DFT results

Crystal & Symmetry & Functional & Result \\
\hline
hexagonal ordered Ta0.5Nb0.5C & P-6m2 & PBEsol & volume of the conventional unit cell (4 atoms) 45.33 Å³ \\
monoclinic MgAlSiN3 & P2_1 & MS-B86bl & volume of the unit cell (Z = 2) 128.8 Å³; volume per atom 10.73 Å³ \\